Simulation summary

[r²SCAN+rVV10] molybdenum dibromide dioxide (Pmm2): unit cell volume = 124.6 Å³, number of atoms in the cell = 5